crystal & symmetry & functional & result \\
\hline
Bi12TiO20 & I23 & DFT-HSE06 & conventional cell volume (Z = 2) 1071 Å³; volume per atom 16.22 Å³ \\
TiRu3 & #221 & rSCAN & conventional cell volume (4 atoms) 55.97 Å³ \\
Ta3Ge & I-4 & PET-OMAD-S (machine-learned potential) & conventional cell volume 543.2 Å³; number of formula units Z 8; volume per atom 16.97 Å³ \\
Sb4PO4Cl & #12 & DFT-PBE & conventional cell volume (Z = 2) 360.9 Å³ \\
SrCuZnGa & #160 & DFT-r2SCAN & conventional cell volume (hexagonal axes) 262.3 Å³; number of formula units Z 3 \\
SrIr2P2 & #139 & DFT-PBEsol & conventional cell volume 181.6 Å³; number of atoms in the cell 10 \\
Cu2MgSiS4 & #31 & DFT-r2SCAN & conventional cell volume (16 atoms) 298.1 Å³ \\
thiogallate-type CdAl2S4 & - & WC & conventional cell volume 310.6 Å³; number of atoms in the cell 14 \\